First-principles data

1. HgZn₂S₃ (Fdd2), point defect S_{Hg}: r²SCAN with HSE06 band edges (remark: further charges may be stable) transition level above valence band (+2/+1) 0.17 eV, transition level below conduction band (+2/+1) 1.94 eV, transition level above valence band (+1/0) 0.72 eV, transition level below conduction band (+1/0) 1.38 eV, transition level above valence band (0/-2) 1.61 eV, transition level below conduction band (0/-2) 0.50 eV
2. alpha-Al₂O₃, point defect Hf_{Al}: HSE06 hybrid DFT (remark: some electrons of Hf_Al(-2) may be the host's own) transition level above valence band (-1/-2) 7.98 eV, transition level below conduction band (-1/-2) 0.13 eV
3. δ-UO₃, point defect Nb_{U}: HSE06 hybrid DFT (remark: The perfect crystal gains by a distortion that a defect or a carrier set off in another calculation, so it is probably unstable at 0 K, and these numbers are for the undistorted form) transition level above valence band (+2/+1) 1.03 eV, transition level below conduction band (+2/+1) 2.22 eV, transition level above valence band (+1/0) 1.49 eV, transition level below conduction band (+1/0) 1.76 eV, transition level above valence band (0/-1) 2.15 eV, transition level below conduction band (0/-1) 1.09 eV
4. HfO2 (Pca21), Hf vacancy: HSE06 hybrid DFT (remark: v_Hf(0) can rearrange into a lower defect; the host may rearrange around v_Hf(0); the host may rearrange around v_Hf(-1); v_Hf can rearrange into a lower defect) transition level above valence band (0/-1) 1.60 eV, transition level below conduction band (0/-1) 4.48 eV
5. YCuS₂ (Pnma), point defect Sᵢ: r²SCAN with HSE06 band edges (remark: further charges may be stable) transition level above valence band (0/-2) 1.76 eV, transition level below conduction band (0/-2) 0.91 eV
6. Ta6O13(TeO3)2 (P63/m), Te vacancy: HSE06 hybrid DFT transition level above valence band (+2/0) 1.67 eV, transition level below conduction band (+2/0) 2.66 eV, transition level above valence band (0/-2) 1.68 eV, transition level below conduction band (0/-2) 2.65 eV, transition level above valence band (-2/-4) 2.17 eV, transition level below conduction band (-2/-4) 2.17 eV
7. Ti₂Ir₂BiAs (Pm), point defect V_{As}, Wyckoff site 1b, x = 0.62, y = 0.5, z = 0.39: r²SCAN with HSE06 band edges (remark: further charges may be stable) transition level above valence band (+1/0) 0.44 eV, transition level below conduction band (+1/0) 0.80 eV, transition level above valence band (0/-1) 0.60 eV, transition level below conduction band (0/-1) 0.64 eV, transition level above valence band (-1/-2) 0.83 eV, transition level below conduction band (-1/-2) 0.41 eV
8. bixbyite In2O3 (Ia-3), Al on In's site next to Zn on In's site: HSE06 hybrid DFT transition level above valence band (0/-1) 1.09 eV, transition level below conduction band (0/-1) 1.51 eV
9. 4H-SiC, nearest-neighbor Hᵢ–C_{Si} pair: r2SCAN meta-GGA transition level above valence band (+1/0) 1.11 eV, transition level above valence band (0/-1) 2.23 eV
10. CdInSbTe (R3m), point defect Sb_{Te}: HSE06 hybrid DFT transition level above valence band (0/-1) 0.03 eV, transition level below conduction band (0/-1) 0.78 eV
11. ordered Cd₀.₂Zn₀.₈Se (R3m), point defect N_{Se}, site 3a: 0 0 0.64: r²SCAN with HSE06 band edges (remark: further charges may be stable) transition level above valence band (0/-1) 0.49 eV, transition level below conduction band (0/-1) 1.42 eV
12. trirutile-type Bi₂MgO₆, point defect Hᵢ: r²SCAN with HSE06 band edges (remark: Its formation energy is below zero at every Fermi level, so either the crystal takes up this defect in bulk, or a competing phase that would limit it isn't listed) transition level above valence band (+1/0) 1.02 eV, transition level below conduction band (+1/0) 0.01 eV